First-principles data

[r2SCAN meta-GGA] orthorhombic scandium niobium phosphide ScNbP (space group Pnma), interstitial Li atom: interstitial lithium binding energy = -2.79 eV, single-Li insertion potential = -2.79 V, change in cell volume induced by one extra lithium atom = 10.7 Å³, M_tot(host cell + one Li atom) − M_tot(host cell) = 0.00 Bohr magnetons
[r2SCAN meta-GGA] rhombohedral lutetium bismuth oxide LuBiO₂ (space group R3̄m), interstitial Li atom: interstitial lithium binding energy = 0.29 eV, single-Li insertion potential = 0.29 V, change in cell volume induced by one extra lithium atom = 8.5 Å³, M_tot(host cell + one Li atom) − M_tot(host cell) = 0.00 Bohr magnetons